Simulation summary

Task: estimate the r2SCAN result for Zr2TiIr3 (Immm, No. 71).
Answer: bulk modulus 211 GPa

Task: estimate the HSE06 result for CaCu2Sn2 (C2/m, No. 12).
Answer: bulk modulus 64 GPa